{"formula": "Ge5C", "sg": "P3m1", "xc": "MACE-MPA-0 (machine-learned potential)", "unit cell volume (Z = 1) [Å³]": 115.8, "volume per atom [Å³]": 19.30}
{"formula": "PrPt3Cd5", "sg": "Amm2", "xc": "DFT-r2SCAN", "unit cell volume [Å³]": 376.9, "number of formula units Z": 2}
{"formula": "BiGaSe2Te", "sg": "R3m", "xc": "PBE+D3(BJ)", "unit cell volume (hexagonal axes, Z = 3) [Å³]": 398.9, "volume per atom [Å³]": 26.59}
{"formula": "Ti2SnN", "sg": "R-3m", "xc": "LAK", "unit cell volume (hexagonal axes) [Å³]": 182.3, "number of atoms in the cell": 12, "volume per atom [Å³]": 15.19}
{"formula": "TaSbO5", "sg": "P2/m", "xc": "SevenNet-l3i5+D3(BJ) (machine-learned potential)", "unit cell volume (Z = 2) [Å³]": 194.9, "volume per atom [Å³]": 13.92}
{"formula": "Na4ZnO3", "sg": "Cc", "xc": "r2SCAN+U", "unit cell volume (32 atoms) [Å³]": 469.4}
{"formula": "MgNb3Ir2NiIn2", "sg": "Amm2", "xc": "SevenNet-0 (machine-learned potential)", "unit cell volume (Z = 2) [Å³]": 306.3}
{"formula": "Rb2Be8AsP5", "sg": "P2/m", "xc": "DFT-PBEsol", "unit cell volume (16 atoms) [Å³]": 259.8}
{"formula": "SrCaSi", "sg": "Pnma", "xc": "r2SCAN+U", "unit cell volume [Å³]": 363.5, "number of formula units Z": 4}
{"formula": "K3La(AsO4)2", "sg": "P21", "xc": "DFT-r2SCAN", "unit cell volume [Å³]": 445.5, "number of formula units Z": 2}
{"formula": "NbSn2Bi", "sg": "Pbcm", "xc": "r2SCAN+rVV10", "unit cell volume (Z = 4) [Å³]": 394.6, "volume per atom [Å³]": 24.66}
{"formula": "TiNbSi", "sg": "P3m1", "xc": "DFT-PBE", "unit cell volume [Å³]": 52.08, "number of formula units Z": 1, "volume per atom [Å³]": 17.36}
{"formula": "In2Al2N3P", "sg": "Pm", "xc": "DFT-PBEsol", "unit cell volume (8 atoms) [Å³]": 119.5, "volume per atom [Å³]": 14.93}
{"formula": "monoclinic BaBiO3", "sg": "C2/m", "xc": "r2SCAN+rVV10", "unit cell volume (20 atoms) [Å³]": 327.8}
{"formula": "GdScO3", "sg": "Pnma", "xc": "DFT-PBE", "unit cell volume (Z = 4) [Å³]": 255.0}
{"formula": "Sr2Ti6O11N2", "sg": "Cm", "xc": "DFT-r2SCAN", "unit cell volume (Z = 2) [Å³]": 524.6}
{"formula": "Sr3PdAs4", "sg": "Immm", "xc": "SOGGA", "unit cell volume [Å³]": 419.3, "number of atoms in the cell": 16}
{"formula": "titanium", "sg": "Im-3m", "xc": "DFT-PBE", "unit cell volume (2 atoms) [Å³]": 34.59}
{"formula": "BeO", "sg": "F-43m", "xc": "DFT-PBEsol", "unit cell volume (8 atoms) [Å³]": 54.94, "volume per atom [Å³]": 6.867}
{"formula": "Ir5Pt3", "sg": "P4/mmm", "xc": "optB88-vdW", "unit cell volume (Z = 1) [Å³]": 120.7}
{"formula": "BaAl2TeSe3", "sg": "C2", "xc": "HSEsol", "unit cell volume [Å³]": 415.2, "number of atoms in the cell": 14}
{"formula": "Cu2InBSe4", "sg": "I-4", "xc": "r2SCANh", "unit cell volume [Å³]": 328.6, "number of atoms in the cell": 16}
{"formula": "ZnIn4Sb4S", "sg": "R3m", "xc": "HSE12s", "unit cell volume (hexagonal axes) [Å³]": 969.5, "number of atoms in the cell": 30}
{"formula": "InAlN2", "sg": "Pmn2_1", "xc": "MACE-MPA-0 (machine-learned potential)", "unit cell volume (8 atoms) [Å³]": 104.2, "volume per atom [Å³]": 13.02}
{"formula": "WMoN", "sg": "P4/nmm", "xc": "PET-MAD-S 1.6 (machine-learned potential)", "unit cell volume (Z = 2) [Å³]": 71.86}
{"formula": "Ba4Al5", "sg": "P6_3/mmc", "xc": "DFT-PBEsol", "unit cell volume (Z = 2) [Å³]": 549.5}
{"formula": "PbSiC2", "sg": "Amm2", "xc": "PET-MAD-S 1.6 (machine-learned potential)", "unit cell volume [Å³]": 252.0, "number of formula units Z": 4}
{"formula": "elemental iron", "sg": "R-3m", "xc": "PET-OMat-S (machine-learned potential)", "unit cell volume (hexagonal axes, 9 atoms) [Å³]": 93.29}
{"formula": "TiNbO4", "sg": "Cmmm", "xc": "DFT-PBEsol", "unit cell volume [Å³]": 132.2, "number of atoms in the cell": 12}
{"formula": "SrSbBr", "sg": "P21/m", "xc": "r2SCAN+rVV10", "unit cell volume [Å³]": 181.0, "number of formula units Z": 2}
{"formula": "Cu6AgAu6", "sg": "I4/mmm", "xc": "DFT-r2SCAN", "unit cell volume (26 atoms) [Å³]": 383.2}
{"formula": "MnFeGe4", "sg": "I422", "xc": "DFT-PBEsol", "unit cell volume [Å³]": 166.9, "number of formula units Z": 2}